[r²SCAN+rVV10] CaZrCu2 (space group P4/mmm, no. 123), constrained to the CaZrIr2 lattice (remark: doubtful): mean Fermi velocity = 3.402 10⁵ m/s